First-principles data

r2SCAN+U+rVV10 run on NaCuO (space group I4/mmm) finished: conventional cell volume (24 atoms) = 352.6 Å³, volume per atom = 14.69 Å³
MS2 run on Sn2ScTaO6 (space group P4/mmm) finished: conventional cell volume (10 atoms) = 132.1 Å³
PET-OMAD-S (machine-learned potential) run on YInAl2N4 (space group I-4) finished: conventional cell volume (16 atoms) = 211.1 Å³
r2SCAN meta-GGA run on CsRb3Pd2H8 (space group P-4) finished: conventional cell volume = 306.8 Å³, number of formula units Z = 1, volume per atom = 21.91 Å³
GGA-PBEsol run on Si4Ge3Sn (space group Pm) finished: conventional cell volume = 181.2 Å³, number of formula units Z = 1
AM05 run on Cd3HgSe2Te2 (space group P3m1) finished: conventional cell volume = 254.0 Å³, number of atoms in the cell = 8
SCAN run on Ta2V2CN3 (space group P3m1) finished: conventional cell volume = 78.54 Å³, number of formula units Z = 1
GGA-PBE run on fluorite-type lutetium dihydride (space group Fm-3m) finished: conventional cell volume (Z = 4) = 125.9 Å³
r2SCAN meta-GGA run on Pb2HfZrO6 (space group R3) finished: conventional cell volume (hexagonal axes, 30 atoms) = 432.3 Å³
r2SCAN meta-GGA run on SrLaSi4N7 (space group P6_3mc) finished: conventional cell volume = 328.6 Å³, number of atoms in the cell = 26
PET-OMat-S (machine-learned potential) run on RbAgCl2 (space group P-3m1) finished: conventional cell volume = 114.1 Å³, number of atoms in the cell = 4
MACE-MPA-0 (machine-learned potential) run on ScInN2 (space group C2/m) finished: conventional cell volume (24 atoms) = 292.5 Å³, volume per atom = 12.19 Å³
GGA-PBEsol run on GeSi2N4 (space group R3m) finished: conventional cell volume (hexagonal axes) = 370.5 Å³, number of atoms in the cell = 42
r2SCAN meta-GGA run on AgSb3 (space group R-3m) finished: conventional cell volume (hexagonal axes) = 315.8 Å³, number of formula units Z = 3
MACE-MPA-0 (machine-learned potential) run on W3Pt (space group Pm-3n) finished: conventional cell volume = 124.1 Å³, number of atoms in the cell = 8
r2SCAN meta-GGA run on Pr2Fe2O3Se2 (space group I4/mmm) finished: conventional cell volume (18 atoms) = 307.4 Å³, volume per atom = 17.08 Å³